{"compound": "ZrCo3Ga2", "space_group": "P-3m1", "method": "r²SCAN", "energy above hull [meV/atom]": 36, "cohesive energy [eV/atom]": 4.58, "states at Fermi level [per eV per atom]": 0.28, "unenhanced Sommerfeld coefficient [mJ/(mol K²)]": 3.96, "density [g/cm³]": 8.52}
{"compound": "La6InSn", "space_group": "P4/mmm", "method": "r²SCAN", "energy above hull [meV/atom]": 0.0, "cohesive energy [eV/atom]": 4.13, "states at Fermi level [per eV per atom]": 1.11, "unenhanced Sommerfeld coefficient [mJ/(mol K²)]": 20.96, "density [g/cm³]": 6.81, "formation energy with spin-orbit coupling [eV/atom]": -0.473}
{"compound": "tetragonal palladium gold germanide Pd4Au4Ge", "space_group": "I4/mmm, tetragonal", "method": "PBEsol+DMFT", "electronic heat capacity coefficient γ [mJ/(mol K²)]": 7.830}
{"compound": "monoclinic intermetallic ZrTiMn11", "space_group": "Cm, monoclinic", "method": "r²SCAN", "energy above hull [meV/atom]": 72, "cohesive energy [eV/atom]": 3.52, "states at Fermi level [per eV per atom]": 0.47, "unenhanced Sommerfeld coefficient [mJ/(mol K²)]": 14.3, "density [g/cm³]": 6.24}